{"formula": "PdAsS", "sg": "Pmn21", "xc": "r²SCAN", "reflectance at 450 nm [%]": 47, "reflectance at 550 nm [%]": 45, "reflectance at 633 nm [%]": 40, "reflectance at 650 nm [%]": 41}
{"formula": "Sr2Mg3GaSn4", "sg": "P-4m2", "xc": "r²SCAN", "reflectance at 450 nm [%]": 60, "reflectance at 550 nm [%]": 49, "reflectance at 633 nm [%]": 52, "reflectance at 650 nm [%]": 52}
{"formula": "Cu2InGa2", "sg": "P63/mmc", "xc": "r²SCAN", "reflectance at 450 nm [%]": 79, "reflectance at 550 nm [%]": 78, "reflectance at 633 nm [%]": 74, "reflectance at 650 nm [%]": 73}
{"formula": "La3NbSb5", "sg": "P63/mcm", "xc": "r²SCAN+rVV10", "reflectance at 450 nm [%]": 46, "reflectance at 550 nm [%]": 49, "reflectance at 633 nm [%]": 51, "reflectance at 650 nm [%]": 52}
{"formula": "hexagonal AgPbTm", "sg": "P-62m", "xc": "r²SCAN", "reflectance at 450 nm [%]": 55, "reflectance at 550 nm [%]": 53, "reflectance at 633 nm [%]": 50, "reflectance at 650 nm [%]": 49}
{"formula": "trigonal C2Nb3P2V", "sg": "P3m1", "xc": "r²SCAN", "reflectance at 450 nm [%]": 48, "reflectance at 550 nm [%]": 50, "reflectance at 633 nm [%]": 54, "reflectance at 650 nm [%]": 54}
{"formula": "trigonal Al3Pd2Rh", "sg": "P-3m1", "xc": "r²SCAN", "reflectance at 450 nm [%]": 30, "reflectance at 550 nm [%]": 40, "reflectance at 633 nm [%]": 59, "reflectance at 650 nm [%]": 62}
{"formula": "orthorhombic Cu4Sc3Si4", "sg": "Immm", "xc": "r²SCAN", "reflectance at 450 nm [%]": 42, "reflectance at 550 nm [%]": 42, "reflectance at 633 nm [%]": 48, "reflectance at 650 nm [%]": 50}
{"formula": "hexagonal palladium(II) selenide", "sg": "P6_3/mmc", "xc": "r²SCAN", "reflectance at 450 nm [%]": 57, "reflectance at 550 nm [%]": 78, "reflectance at 633 nm [%]": 77, "reflectance at 650 nm [%]": 76}
{"formula": "tetragonal CoGaV2", "sg": "P4/mmm", "xc": "r²SCAN", "reflectance at 450 nm [%]": 58, "reflectance at 550 nm [%]": 56, "reflectance at 633 nm [%]": 58, "reflectance at 650 nm [%]": 58}
{"formula": "Pd3Cu2Zn4", "sg": "C2/m", "xc": "r²SCAN", "reflectance at 450 nm [%]": 51, "reflectance at 550 nm [%]": 64, "reflectance at 633 nm [%]": 74, "reflectance at 650 nm [%]": 76}
{"formula": "rhombohedral Ag2Mg4Ni", "sg": "R-3m", "xc": "r²SCAN", "reflectance at 450 nm [%]": 66, "reflectance at 550 nm [%]": 64, "reflectance at 633 nm [%]": 69, "reflectance at 650 nm [%]": 70}